Computed values

We ran r2SCAN+rVV10 on Rb2AcNpTe4 [#10] and found that its unsigned on-site spin magnetic moment (Np, w/ SOC) is 3.74 μB.

We ran r2SCAN on EuTl3 [#194] and found that its unsigned on-site spin magnetic moment (Eu, w/ SOC) is 6.87 μB.

When Pb2YNpO6 [P21/c] is calculated with r2SCAN+U, the unsigned on-site spin magnetic moment (Np, w/ SOC) is 1.65 μB.

We ran r2SCAN on URhAl [#189] and found that its unsigned on-site spin magnetic moment (U, w/ SOC) is 1.78 μB.

We ran r2SCAN on HfTi2Sb [Cmcm] and found that its unsigned on-site spin magnetic moment (Ti, w/ SOC) is 0.66 μB.

We ran r2SCAN+rVV10 on FeTa2S6 [#12] and found that its unsigned on-site spin magnetic moment (Fe, w/ SOC) is 2.37 μB.

When RbAgNpS3 [#63] is calculated with r2SCAN+rVV10, the unsigned on-site spin magnetic moment (Np, w/ SOC) is 2.83 μB and the net μ_spin (SOC) is 2.87 μB per formula unit.

When Tl3CmBr6 [#14] is calculated with r2SCAN+rVV10, the abs(m_s) on Cm (SOC) is 6.57 μB and the net μ_spin (SOC) is 6.84 μB per formula unit.